Computed values

FeP$_5$Si$_3$ [P1]; r2SCAN+rVV10; unit cell volume (72 atoms): 1130 Å³; volume per atom: 15.70 Å³
Au$_5$Cd [P$\bar{6}$2m]; LDA; cell volume V: 101.8 Å³; number of atoms in the cell: 6; volume per atom: 16.96 Å³
Ga$_2$N$_4$SnZn [I$\bar{4}$2m]; r2SCAN; volume of the conventional unit cell: 198.0 Å³; number of atoms in the cell: 16; volume per atom: 12.37 Å³
MnCl3F4 [P-1]; r2SCAN+rVV10; unit-cell volume (16 atoms): 290.7 Å³
AgIn3As2Se2 [P-4m2]; r2SCAN+rVV10; conventional cell volume (8 atoms): 223.1 Å³; volume per atom: 27.89 Å³
Cd2Hg2SSe3 [P3m1]; PBEsol; cell volume: 222.1 Å³; number of atoms in the cell: 8
IrTaZn$_2$ [I$\bar{4}$m2]; PET-OMat-S (machine-learned potential); volume of the unit cell (Z = 2): 121.3 Å³
OsRu2Pd4 [C2/m]; HSE06; unit cell volume: 198.0 Å³; number of formula units Z: 2; volume per atom: 14.14 Å³
L12 Fe$_3$Ni; MACE-MPA-0 (machine-learned potential); conventional cell volume: 46.33 Å³; number of atoms in the cell: 4
CMgZn [P4$_2$22]; vdW-DF3-opt1; cell volume V: 145.5 Å³; number of atoms in the cell: 12; volume per atom: 12.12 Å³
NaMgBiI6 [P312]; SevenNet-l3i5+D3(BJ) (machine-learned potential); unit cell volume (Z = 1): 341.7 Å³
InN$_4$Sc$_2$Y [P2/m]; LDA; unit-cell volume (Z = 1): 96.66 Å³